{"formula": "Bi2Cu2O2TeS", "sg": "No. 99", "case": "(101) surface, terminated by Te over O and, on the other side, terminated by S over Cu", "xc": "DFT (r2SCAN)", "average surface formation energy [J/m2]": 0.55, "average isotropic surface stress (positive = tensile) [N/m]": -0.1}
{"formula": "Y3AgAu2In3", "sg": "No. 189", "case": "(10-10) surface, terminated by In over Au and, on the other side, terminated by YAgIn over In", "xc": "DFT (r2SCAN)", "average surface formation energy [J/m2]": 1.26, "average isotropic surface stress (positive = tensile) [N/m]": 1.2}
{"formula": "Ruddlesden-Popper Sr2CoO4", "case": "(101) surface, terminated by CoO over O and, on the other side, terminated by O over Sr", "xc": "DFT (r2SCAN)", "average surface formation energy [J/m2]": 1.25, "average isotropic surface stress (positive = tensile) [N/m]": 0.7}
{"formula": "Ba6Ga5O", "sg": "No. 167", "case": "(10-14) surface, terminated by half a layer of Ba over Ba and 2 Ga and, on the other side, terminated by half a layer of Ba over Ba", "xc": "DFT (r2SCAN)", "average surface formation energy [J/m2]": 0.54, "average isotropic surface stress (positive = tensile) [N/m]": 0.7}
{"formula": "Cs2KCoF6", "sg": "Immm", "case": "(001) surface, ending in KCoF4 over F and, on the other side, ending in F over 2 Cs", "xc": "r2SCAN+U", "average surface formation energy [J/m2]": 0.38, "energy of filled surface states above the top of the valence band [eV]": 0.59, "average isotropic surface stress (positive = tensile) [N/m]": 0.4}
{"formula": "HZO (HfZrO4)", "sg": "No. 115", "case": "(101) surface, terminated by O over O and HfZr", "xc": "DFT (r2SCAN)", "average surface formation energy [J/m2]": 1.31, "energy of filled surface states above the top of the valence band [eV]": 0.50, "average isotropic surface stress (positive = tensile) [N/m]": 5.0}
{"formula": "ScPd2Zn2", "sg": "No. 12", "case": "(110) surface, terminated by Zn over Pd and, on the other side, terminated by Sc over Zn", "xc": "DFT (r2SCAN)", "average surface formation energy [J/m2]": 1.47, "average isotropic surface stress (positive = tensile) [N/m]": 1.2}
{"formula": "Ca2Rh4ZnGa3", "sg": "No. 115", "case": "(100) surface, terminated by CaRh2Ga2 over CaRh2ZnGa and, on the other side, terminated by CaRh2ZnGa over CaRh2Ga2", "xc": "DFT (r2SCAN)", "average surface formation energy [J/m2]": 1.37, "average isotropic surface stress (positive = tensile) [N/m]": 0.8}
{"formula": "CuFeO(PO4)", "sg": "No. 62", "case": "(010) surface, terminated by half a layer of Cu over O", "xc": "r2SCAN+U", "average surface formation energy [J/m2]": 1.08, "average isotropic surface stress (positive = tensile) [N/m]": 0.4}
{"formula": "quadruple perovskite AgCu3V4O12", "case": "(211) surface, terminated by O over O", "xc": "DFT (r2SCAN)", "average surface formation energy [J/m2]": 0.78, "average isotropic surface stress (positive = tensile) [N/m]": 0.1}
{"formula": "Zr23S32", "sg": "No. 1", "case": "(100) surface, terminated by ZrS2 (out of Zr5S8) over Zr, Zr4S7 (out of Zr4S8) and Zr6S8 and, on the other side, terminated by S (out of Zr4S8) over Zr4S6 (out of Zr5S8) and ZrS", "xc": "DFT (r2SCAN)", "average surface formation energy [J/m2]": 0.78, "average isotropic surface stress (positive = tensile) [N/m]": 0.2}
{"formula": "holmium digallide (HoGa2)", "sg": "No. 191", "case": "(0001) surface, terminated by Ho over 2 Ga and, on the other side, terminated by 2 Ga over Ho", "xc": "DFT (r2SCAN)", "average surface formation energy [J/m2]": 1.64, "average isotropic surface stress (positive = tensile) [N/m]": -1.8}
{"formula": "Sr4Ca3Mg", "sg": "No. 123", "case": "(001) surface, terminated by Sr over Mg and, on the other side, terminated by Ca over Sr, Ca, Sr and Ca", "xc": "DFT (r2SCAN)", "average surface formation energy [J/m2]": 0.42, "average isotropic surface stress (positive = tensile) [N/m]": 0.5}
{"formula": "Zn2SnGeP4", "sg": "No. 82", "case": "(001) surface, terminated by half a layer of ZnSn over 2 P", "xc": "DFT (r2SCAN)", "average surface formation energy [J/m2]": 1.02, "offset of the empty surface band minimum below the bulk CBM [eV]": 0.47, "average isotropic surface stress (positive = tensile) [N/m]": 1.9}
{"formula": "MgAu2", "sg": "No. 63", "case": "(010) surface, terminated by Au over Au and, on the other side, terminated by Mg over Au", "xc": "DFT (r2SCAN)", "average surface formation energy [J/m2]": 1.06, "average isotropic surface stress (positive = tensile) [N/m]": 1.6}
{"formula": "HfMnSi", "sg": "No. 62", "case": "(100) surface, terminated by half a layer of Hf over Hf and, on the other side, terminated by half a layer of Hf over Mn", "xc": "DFT (r2SCAN)", "average surface formation energy [J/m2]": 2.57, "average isotropic surface stress (positive = tensile) [N/m]": 0.6}